Simulation summary

r²SCAN run on rubidium lithium titanium fluoride RbLiTiF6 in P21/c, monoclinic finished: magnetic moment per formula unit = 0.00 μB
r²SCAN run on scandium indium oxide Sc3InO in Cm, monoclinic finished: magnetic moment per formula unit = 0.32 μB
HSE12s run on lanthanum cobalt silicide LaCoSi2 in Cmcm, orthorhombic (remark: other calculations of this phase find no net moment) finished: magnetic moment per formula unit = 1.88 μB
r2SCAN+U run on iron oxide Fe6O7 in P21/c, monoclinic finished: magnetic moment per formula unit = 0.00 μB
r²SCAN run on NaNd3Al2O8 in Amm2 (remark: 4f moments left out) finished: magnetic moment per formula unit = 0.00 μB
LDA run on TiWCN in P3m1, trigonal finished: magnetic moment per formula unit = 0.00 μB
r2SCAN+U run on barium manganese plutonium oxide Ba2MnPuO6 in Fm-3m, cubic finished: magnetic moment per formula unit = 7.0 μB
r²SCAN run on Ti2Mn2CoIrSi2 in P-4m2, tetragonal finished: magnetic moment per formula unit = 0.00 μB